Calculated properties

| formula | symmetry | system | method | total energy change on exchanging the positions of two nearby atoms [eV] |
|---|---|---|---|---|
| TaRuSi | #46 | Ru/Ta site exchange, charge: 0 | r2SCAN meta-GGA | 0.89 |
| Fe4Ge | #87 | Fe/Ge site exchange, charge: 0 | r2SCAN meta-GGA | 0.11 |